Crystal & Symmetry & Theory & Remark & Magnetic moment [μB per formula unit] \\
\hline
Cs1 F6 Fe1 & R$\bar{3}$m & B3LYP & another spin order may be lower & 3.00 \\
Ga1 Mn2 Si1 & Cmcm & r²SCAN & the magnetic order is undecided & 5.6 \\
Al2 P4 Sr3 & C2/c & r²SCAN+rVV10 & - & 0.00 \\
La2CrNi3As4 & P-4m2 & r²SCAN & - & 3.68 \\
Co2 Cr1 Mn3 O8 & R$\bar{3}$m & r²SCAN & - & 9.00 \\
P4 Sr1 Zn5 & I$\bar{4}$m2 & LAK & - & 0.00 \\
Al1 Co2 & Cmmm & r²SCAN & - & 2.62 \\
diarsenic trisulfide & P6$_3$cm & r²SCAN+rVV10 & - & 0.00 \\
FeB-type manganese monoboride & - & r²SCAN+rVV10 & - & 2.1 \\
F4 Tl2 V1 & I4/mmm & BEEF-vdW & other calculations of this phase find no net moment & 2.89 \\
F2 O1 Pu1 & C2/c & r²SCAN & - & 4.0 \\
chromium(III) tantalate & I4$_1$md & PBE & other calculations of this phase find no net moment & 3.0 \\
O7 Ti2 V2 & P1 & r²SCAN+U & - & 4.00 \\
LiTiO(AsO4) & C2/c & HSE06+D3 & - & 0.00 \\
Cu1 F4 Li1 & I4/mcm & r²SCAN+rVV10 & - & 0.00 \\
Al1 Fe1 Mg1 O4 & Imma & HSE06 & not the ground state & 5.00 \\
I3 In1 La3 & Pm$\bar{3}$m & r²SCAN+rVV10 & - & 0.00 \\
Ca7 Mo8 O32 V1 & P1 & r²SCANh & the magnetic order is undecided & 3.00 \\
Ag3Al & Pmmn & r²SCAN & - & 0.00 \\
Co1 Zn2 & P$\bar{3}$m1 & PBEsol & - & 1.22 \\
Bi2MgSnO6 & P21/c & r²SCAN & - & 0.00 \\
Co1 Cu1 Fe3 Pd1 & P3m1 & LDA & another spin order may be lower & 9.42 \\
Al4 Ti4 Zn1 & I4/mmm & r²SCAN & - & 0.00 \\
Nd3AsSe3 & I4132 & r²SCAN+rVV10 & 4f moments left out & 0.00 \\
Mg1 N1 Sc3 & Pm$\bar{3}$m & r²SCAN & - & 0.00 \\
SrGa2PaI8 & P2/m & r²SCAN+rVV10 & - & 1.00 \\
Co2VSb & Fm-3m & r²SCAN & - & 4.0 \\
RbNbOI4 & C2 & optB86b-vdW & - & 0.00 \\
Ce1 Mg1 Zn1 & P6$_3$/mmc & HSE06 & another spin order may be lower & 1.53 \\
CoSn & P6/mmm & r²SCAN+rVV10 & the magnetic order is undecided & 0.00 \\
Sr3TiRu2O9 & Cmmm & PBE & another spin order may be lower & 3.72 \\
La2MnAlO6 & I4/m & PBE & - & 0.00 \\